Calculated properties

| compound | symmetry | case | method | remark | energy of formation [eV/atom] | observed |
|---|---|---|---|---|---|---|
| LiK₂BiI₆ | R3, No. 146 | - | PBEsol+D3(BJ) | - | -1.4 | - |
| Na₂CuNiF₇ | Imma, No. 74 | - | r²SCAN+U | - | -2.4 | - |
| PbB4O7 | Pmn21 | - | rev-vdW-DF2 | - | -2.4 | formation enthalpy -2858 kJ/mol (298 K) |
| Dy4Ni13C4 | Cmmm | - | r2SCAN | - | -0.4 | - |
| Rb3K3FeBr8 | C2/m | - | r²SCAN+U+rVV10 | - | -1.7 | - |
| Ta₂Nb₅V₅ | P2/c, No. 13 | superlattice with 2/2 periodicity | r2SCAN | - | 0.0 | - |
| C22H36CuN6O12 | P-1 | - | r²SCAN+rVV10 | - | -0.5 | - |
| braunite (Mn₇SiO₁₂) | - | - | PBE | - | -1.8 | formation enthalpy -4260 kJ/mol (braunite, 298.15 K) |
| Ba3SrTaNbO9 | P3m1 | - | PBEsol | - | -3.0 | - |
| InGa₂BN₄ | R3m, No. 160 | - | PBEsol | - | -0.2 | - |
| MgRuIrGe | F4̄3m, No. 216 | - | TM | - | -0.4 | - |
| TlLa₂FeO₆ | P2₁/c, No. 14 | - | r²SCAN+U | - | -2.6 | - |
| BaAu₂Ge₂ | P4/nmm, No. 129 | - | r2SCAN | - | -0.5 | - |
| ScNi₄Cu₂ | I4/mmm, No. 139 | - | r2SCAN | - | -0.1 | - |
| B₂BrI₅ | Pm, No. 6 | - | r²SCAN+rVV10 | doubtful: it includes the strain energy of another functional's geometry | -0.4 | - |
| Mg₈RhIn₂ | Immm, No. 71 | - | r2SCAN | - | -0.2 | - |